DFT results

Sc₂SiTe (R3m)
functional: DFT (LDA)
unit cell volume (hexagonal axes, Z = 3): 259.8 Å³
volume per atom: 21.65 Å³

TiV₄Si₃ (I4/mcm)
functional: DFT (LDA)
volume of the conventional unit cell (Z = 4): 406.5 Å³
volume per atom: 12.70 Å³

CaNd₃Te₄ (I4/mmm)
functional: DFT-r2SCAN
conventional cell volume (Z = 2): 513.9 Å³
volume per atom: 32.12 Å³

ordered LuW₀.₅Mo₀.₅ (P4mm)
functional: BEEF-vdW
volume of the conventional unit cell (4 atoms): 87.13 Å³
volume per atom: 21.78 Å³

CuNbF₆ (R3̄)
functional: DFT-r2SCAN
unit cell volume (hexagonal axes, Z = 3): 329.0 Å³

S (P3121)
functional: PBE+D3(BJ)
unit-cell volume (3 atoms): 71.50 Å³

Mg6AgGa3 (P21/m)
functional: DFT-r2SCAN
conventional cell volume: 381.4 Å³
number of formula units Z: 2

HgZnSeTe (Pmn2₁)
functional: Stillinger-Weber (force field)
unit cell volume: 222.4 Å³
number of formula units Z: 2

IrSCl (P3m1)
functional: r²SCAN+rVV10
unit cell volume: 58.35 Å³
number of formula units Z: 1
volume per atom: 19.45 Å³

CaIn₄Bi₂ (C2/m)
functional: DFT-r2SCAN
volume of the unit cell: 400.5 Å³
number of formula units Z: 2
volume per atom: 28.61 Å³

YMn₂Si₂ (I4/mmm)
functional: DFT-PBEsol
conventional cell volume: 151.2 Å³
number of formula units Z: 2

Cs₂Ba₃W₃Re₂O₂₀ (I4₁/a)
functional: DFT-r2SCAN
conventional cell volume: 2198 Å³
number of atoms in the cell: 120

Sr₂Pt₈As (Amm2)
functional: DFT-r2SCAN
volume of the unit cell (Z = 2): 418.9 Å³
volume per atom: 19.04 Å³

Ni₅AuAg₂ (Fmm2)
functional: EAM (force field)
conventional cell volume (Z = 4): 435.6 Å³
volume per atom: 13.61 Å³

Pt₂Li₃ (I4/mmm)
functional: MACE-MPA-0 (machine-learned potential)
remark: doubtful: it relaxed to a cell whose proportions differ from the given one's by over 8%
unit cell volume: 144.1 Å³
number of formula units Z: 2

Sr2NiTaO6 (Fm-3m)
functional: LDA+U
cell volume V (40 atoms): 464.0 Å³
volume per atom: 11.60 Å³

C10H12Br2CuN4O2 (P-1)
functional: rVV10
volume of the unit cell (31 atoms): 329.5 Å³
volume per atom: 10.63 Å³

ZrCu2Be2Si (Cmmm)
functional: DFT-r2SCAN
cell volume (12 atoms): 145.9 Å³
volume per atom: 12.16 Å³

CuCrTiTe4 (Ima2)
functional: MACE-MPA-0 (machine-learned potential)
remark: doubtful
cell volume V (Z = 4): 732.2 Å³

K₈Se₃S (Pm3̄m)
functional: DFT-PBE
conventional cell volume: 453.1 Å³
number of formula units Z: 1

PbCdTe₂ (P6̄m2)
functional: rev-vdW-DF2
volume of the conventional unit cell: 333.6 Å³
number of atoms in the cell: 8

Rb2Bi2(SeO3)3F2 (Cm)
functional: r²SCAN+rVV10
unit cell volume (Z = 2): 590.8 Å³

HfPtS₄ (P2/m)
functional: PBE+D3(BJ)
unit cell volume (6 atoms): 118.5 Å³

Y3ZnNiCuAl3 (P-6)
functional: MS0
remark: doubtful: it relaxed to a cell whose proportions differ from the given one's by over 8%
conventional cell volume: 172.2 Å³
number of formula units Z: 1